Al2AsSb in P-4m2 by PBEsol -> cell volume 103.5 Å³, number of atoms in the cell 4
RuBeP in F-43m by r2SCAN -> cell volume 157.6 Å³, number of formula units Z 4
AlB2-type YSi2 by PBEsol -> cell volume 55.84 Å³, number of atoms in the cell 3, volume per atom 18.61 Å³
VWMoRu in F-43m by MS2 -> cell volume (16 atoms) 229.9 Å³, volume per atom 14.37 Å³
niobium molybdenum arsenide NbMoAs2 in P3m1 by PBEsol -> cell volume 131.4 Å³, number of formula units Z 2
InB3Sb2As2 in Amm2 by MACE-MPA-0 (machine-learned potential) -> cell volume 311.9 Å³, number of atoms in the cell 16
InBa2BSe5 in Pmm2 by r2SCAN -> cell volume 275.8 Å³, number of formula units Z 1
lithium gallium oxide LiGaO2 in P4_12_12 by PBEsol -> cell volume (Z = 4) 179.4 Å³
yttrium iron oxide YFeO3 in R-3c by CHGNet 0.3.0 (machine-learned potential) -> cell volume (hexagonal axes) 350.2 Å³, number of formula units Z 6
NbSrNO2 in P4mm by MACE-MPA-0 (machine-learned potential) (remark: doubtful: it relaxed to a cell whose proportions differ from the given one's by over 8%) -> cell volume (Z = 1) 70.29 Å³
intermetallic WMoIr2Co4 in Amm2 by r2SCAN (remark: doubtful) -> cell volume (16 atoms) 202.7 Å³
Ti2SeS3 in P-3m1 by r2SCAN -> cell volume 251.9 Å³, number of atoms in the cell 12, volume per atom 20.99 Å³
Ir3Fe3Cu2 in Cmmm by PBEsol -> cell volume 198.8 Å³, number of formula units Z 2
PdIrGeSi in Pm by MACE-MPA-0 (machine-learned potential) -> cell volume 123.2 Å³, number of atoms in the cell 8
Ba2VSi2O8 in P4bm by r²SCAN+U -> cell volume (Z = 2) 378.3 Å³, volume per atom 14.55 Å³
MgSiO3 in Cmme by r2SCAN -> cell volume 279.2 Å³, number of formula units Z 4
PdTl2TeS in Pmc2_1 by r²SCAN+rVV10 -> cell volume 263.0 Å³, number of formula units Z 2
ScAgP2O7 in C2 by r2SCAN -> cell volume 266.0 Å³, number of atoms in the cell 22
cadmium magnesium sulfide CdMg4S5 in R3m by PET-OMAD-S (machine-learned potential) -> cell volume (hexagonal axes) 689.6 Å³, number of formula units Z 3
Au4K4Se2TeS in Imm2 by HISS -> cell volume 761.4 Å³, number of formula units Z 2
MgCdZnO3 in C2/m by MACE-MPA-0 (machine-learned potential) -> cell volume 269.4 Å³, number of formula units Z 4
intermetallic MnPd4Ag in Pmmm by r2SCAN -> cell volume 91.68 Å³, number of formula units Z 1, volume per atom 15.28 Å³
InSbSe2 in I4/mcm by LDA -> cell volume 397.9 Å³, number of formula units Z 4, volume per atom 24.87 Å³
intermetallic CaCu6Ga2 in P4/mmm by r2SCAN -> cell volume 133.3 Å³, number of formula units Z 1